Simulation summary

orthorhombic K2AgP (Cmcm) | r2SCAN and r2SCAN+rVV10 | electronic permittivity: 5.96 | ionic permittivity: 4.20 | refractive index: 2.44 | birefringence: 0.593 | reflectance below the gap: 0.175 | electronic polarisability: 16.3 Å³ per formula unit
tetragonal FeRh6Cu (P4/mmm) | r2SCAN + spin-orbit coupling | spin magnetisation: 0.59 T